Calculated properties

Calculations on La8PtAu2 (C2/m) with r²SCAN yield a modulus of rigidity (G) of 15.3 GPa, a Young's modulus of 40.8 GPa, a Poisson's coefficient ν of 0.34, a ρ_calc of 8.32 g/cm3, a hydrostatic bulk modulus of 41.2 GPa and an elastic anisotropy (universal index) of 0.83.

Calculations on TiTaNb2 (P4/mmm) with r²SCAN yield a modulus of rigidity (G) of 30.9 GPa, a Young's modulus of 86.7 GPa, a Poisson's coefficient ν of 0.40, a ρ_calc of 9.68 g/cm3, a hydrostatic bulk modulus of 147 GPa and an elastic anisotropy (universal index) of 0.09.